Simulation summary

Formula	Symmetry	Case	Theory	Remark	Result
Pt3Zn8	C2/m	-	r2SCAN	-	stiffness coefficient c46 -12.5 GPa
Ba2InGe2	P4/mbm	-	r2SCAN	-	ħω_p (intraband, unscreened) 2.65 eV; minimum Drude plasma frequency over polarization directions 2.13 eV; lowest plasmon energy ħω_pl 9.44 eV; plasmonic quality factor −ε1/ε2 at 633 nm 0.10; total solar absorptance of an opaque surface 48 %; T_vis of a 10 nm film 30 %
TiRuRhAl	Imm2	-	HSE06	-	calculated band-gap energy 0.48 eV
MgZnRhO4	Imma	(011) surface, ending in half a plane of Rh over Zn	r2SCAN	-	outward displacement of the outermost Rh atoms relative to the slab centre -0.07 Å
Ba4AsNI2	P2/m	-	r2SCAN+rVV10 shifted to the HSE06 gap	-	calculated absorption threshold measured from the band-gap energy 0.16 eV; direct optical absorption onset E_onset at 10 μm⁻¹ 2.56 eV; direct optical absorption coefficient α at λ = 589 nm 3.3 per μm; limiting efficiency of a 0.5-micrometre-thick solar cell based on the direct absorption spectrum 25.1 %
Sr2MgRh4As3	P-4m2	-	r2SCAN	-	ε′(633 nm) 0.20; ε2 at 633 nm 16
KNb13O33	C2/m	-	r2SCAN	-	formation energy relative to the convex hull 4 meV/atom; crystal binding energy relative to isolated atoms 6.67 eV/atom; density ρ 4.41 g/cm^3
BaPd2Se4	P2_1/m	-	r2SCAN+rVV10	-	stiffness coefficient c11 75.0 GPa; stiffness coefficient c12 39.3 GPa; stiffness coefficient c13 41.7 GPa; stiffness coefficient c22 81.4 GPa; stiffness coefficient c23 31.1 GPa; stiffness coefficient c33 54.0 GPa
SiN1.333 glass	-	Ca(i) center, ⟨…⟩ over sites	HSE06	this method failed its lab check in oxides; a learned potential made the glass; the carrier often lies away from the defect	trap level Et − Ev (+2/+1) 2.34 eV; trap depth Ec − Et (+2/+1) 1.87 eV; trap level Et − Ev (+1/0) 2.22 eV; trap depth Ec − Et (+1/0) 1.99 eV; trap level Et − Ev (+2/0) 2.28 eV; trap depth Ec − Et (+2/0) 1.93 eV
Ti5Rh	P4/mmm	-	r2SCAN	-	relative change in magnetic moment per unit volumetric strain, (dM/M)/(dV/V) 2.60; bulk modulus 127 GPa
NiTeSe2	R-3m	-	r2SCAN+SOC	-	orbital moment per Ni atom (M ∥ c) 0.042 μB; orbital moment μL of Ni for spins parallel to the a axis 0.046 μB
VFe4AlSi2	R-3m	-	r2SCAN+SOC	The undoped crystal's own electrons and holes change the coefficient by 10 μV/K or more up to 10¹⁸ per cm³ at 600 K and up to 10¹⁹ at 900 K, and the second set's often at heavier doping and lower temperature too. Those values hang on the gap, and on giving electrons and holes the same relaxation time	intrinsic Seebeck coefficient at 600 K with DOS scattering 557 μV K⁻¹; intrinsic Seebeck coefficient at 900 K with DOS scattering 368 μV K⁻¹
Y3Ga3Si2	Cmcm	-	r2SCAN	-	stiffness coefficient c44 45.2 GPa; stiffness coefficient c55 66.3 GPa; stiffness coefficient c66 55.0 GPa
Rb2KTmF6	C2/m	-	r2SCAN	-	electron band mass 0.54 m_0
luzonite-type In0.25Ga0.75P	P-43m	v(Ga) center	r2SCAN with HSE06 band edges	further charges may be stable	photoluminescence linewidth at 300 K for recombination of a valence-band hole with the defect in charge state 0 0.34 eV
Ni2VTe3	P2_1/m	-	r2SCAN+rVV10	-	largest site-resolved magnetic moment 1.23 μB; saturation magnetisation μ_0M_s 0.00 T; magnitude of the spin polarisation of the Fermi-level density of states 0.00 %
Sc2Pt3Si5	Cmc2_1	-	r2SCAN	-	occupation n_3d per Sc atom 2.0; scandium 3d band centre (filled states only, Fermi level at zero) -3.12 eV; occupation n_5d per Pt atom 8.9; platinum 5d band centre (filled states only, Fermi level at zero) -5.46 eV; occupation n_3p per Si atom 2.9; silicon 3p band centre (filled states only, Fermi level at zero) -4.86 eV
HfNbS2Te2	P3m1	-	PBEsol+DMFT	-	maximum PM-phase persistent d-shell moment 0.306 μB; highest instantaneous on-site magnetic moment of the d electrons 1.756 μB; quasiparticle mass enhancement 1/Z 1.178
rock-salt CdS	Fm-3m	Ge(Cd) center, 1 of 27 replaced	MACE-MPA-0+D3(BJ) (machine-learned potential)	-	substitution energy 0.56 eV
CaAg2Se2	P-3m1	-	r2SCAN	-	heat capacity per unit mass at constant volume and 298 K 0.293 J g⁻¹ K⁻¹
ScCo2Ga2	I4/mmm	on the lattice of YCo2Ga2	optB86b-vdW	-	calculated band-gap energy 0.00 eV
YW2MoO8	P2/c	-	r2SCAN+U	-	formation energy relative to the convex hull 63 meV/atom; density ρ 7.66 g/cm^3
V2Ni3Pd	Pmm2	-	r2SCAN	-	G 71.9 GPa; E 194 GPa; Poisson's coefficient ν 0.35; density ρ 8.92 g/cm^3; bulk modulus 208 GPa
Ca2Rh5AlB2	P4/mbm	-	r2SCAN	-	optical absorption per unit volume of a small spherical particle in water between 400 and 700 nm 18 μm²/μm³; optical absorption per unit volume of a small spherical particle in water between 700 and 1350 nm 8.3 μm²/μm³
Si-Al-La-B-O glass (cation ratio Si:Al:La:B = 54:23:18:5)	-	-	r2SCAN+rVV10	a learned potential made the glass	Cahill-Pohl minimum thermal conductivity at 300 K 0.94 W/(m K); Cahill–Pohl κ_min(T → ∞) 1.0 W/(m K); longitudinal wave velocity 5.17 km/s; shear wave speed 2.90 km/s
C9H8ClCoN3O3	Cc	-	r2SCAN+rVV10	-	effective density of states in the valence band at 300 K 1.8e+20 cm⁻³; separation of the two highest valence bands in the VBM spin channel 0.00 eV; separation of the valence-band edges of the two spin channels 0.45 eV
MnInMoF6	P-31c	-	r2SCAN+U	-	formation energy relative to the convex hull 65 meV/atom; density ρ 3.95 g/cm^3
LaMgPdZn2	Imm2	-	r2SCAN	-	ε′(633 nm) -7.3; ε2 at 633 nm 15
low quartz (SiO2)	-	(Mg(Si)–Sn(Si)) defect complex	r2SCAN	the host may rearrange around Mg_Si–Sn_Si(+2); the host may rearrange around Mg_Si–Sn_Si(0)	trap level Et − Ev (+2/0) -0.59 eV
Mg2InSbN4	Pmn2_1	121Sb Mössbauer spectrum	r2SCAN	-	Sb IS vs. InSb 4.69 mm/s; Sb Mössbauer quadrupole coupling constant e²qQ -0.22 mm/s; electric field gradient Vzz at Sb 0.50 ×10²¹ V/m²; ηQ(Sb) 0.55
Ga(IO3)3	P63	O vacancy, site 6c at 0.05 0.22 0.89, in equilibrium with the phases into which the crystal would decompose	r2SCAN with HSE06 band edges	further charges may be stable	formation energy (charge +2, Fermi level at VBM) -2.26 eV; formation energy (charge +1, Fermi level at VBM) -0.52 eV; formation energy (charge 0, Fermi level at VBM) 1.17 eV
Zr2VCrAs2(1 0 2) surface	Pmc2_1	-	r2SCAN	-	surface energy 1.48 J/m^2